GGA-PBEsol run on ZrTiTc (P3m1) finished: magnetic moment = 0.00 Bohr magnetons per atom